First-principles data

compound & symmetry & functional & result \\
\hline
Heusler Ni2TiGa & - & DFT-PBE & bulk elastic modulus 167 GPa \\
Ba2AuBi & Fm-3m, #225 & DFT-PBE & density 7.67 g/cm3; energy relative to competing phases -12 meV per atom; atomisation energy per atom 3.23 eV atom⁻¹ \\
Zr5CoPb3 & P63/mcm & a learned potential, quasi-harmonic to first order, on a structure that the potential relaxed and DFT didn't & direction-averaged linear CTE at room temperature (MLIP) 10.3 ppm/K; MLIP-predicted mean CLTE, 300 K to 1000 K 10.5 ppm/K; average Grüneisen parameter at room temperature from a machine-learning potential 1.83; thermal pressure coefficient at room temperature from a machine-learning potential 3.44 MPa/K; α_a(300 K) from a machine-learned interatomic potential 6.6 ppm/K; linear thermal expansivity parallel to b at room temperature (machine-learned force field) 6.6 ppm/K \\
NdRh6InB2 & P4/mmm, #123 & DFT-r2SCAN & formation enthalpy -0.59 eV atom⁻¹ \\